Simulation summary

Compound	Symmetry	Method	Result
intermetallic PdCu2Li2	R-3m, rhombohedral	GAM	volume of the conventional unit cell (hexagonal axes, 15 atoms) 205.4 Å³
MgS2O7	C2	HSE06 hybrid DFT	volume of the conventional unit cell 242.6 Å³; number of formula units Z 2